We ran AMSET without the carriers' screening of phonons (r²SCAN's bands fitted to HSE06's, with spin-orbit coupling) on sulvanite-type Cu3VTe4 (P-43m) and found that its μ_e (n = 10¹⁹ cm⁻³, 900 K, AMSET) is 12 cm²/(V s).